Calculated properties

Crystal  Space group  Theory  Remark  Total magnetization per formula unit [μB]
Hf₃Zr₉O₄  R32, rhombohedral  r2SCAN meta-GGA  -  0.00
K₂NpBr₄Cl₂  C2/m, monoclinic  r2SCAN+rVV10  -  0.00
FeSb₈(BF₄)₇F₃₆  Cm, monoclinic  r2SCAN+rVV10  the magnetic order is undecided  5.00
MnFe2Co  Pmmm  SCAN  another spin order may be lower  9.15
Al₃Zr₁₀N₁₆  R-3m, rhombohedral  r2SCAN meta-GGA  -  0.00
Cu2PdCo4Pt  P4/mmm  GGA-PBEsol  another spin order may be lower  7.56
Tl₂LuYTe₄  I-42m, tetragonal  HSEsol  -  0.00
Li₂MgMn₃O₈  R-3m, rhombohedral  GGA-PBEsol  other calculations of this phase find no net moment  9.00